r²SCAN gives Ba5AuIn4 (P4/mmm) an average Bader volume per Ba atom of 30.6 Å^3, an average Bader volume per Au atom of 39.9 Å^3 and an average Bader volume per In atom of 44.8 Å^3.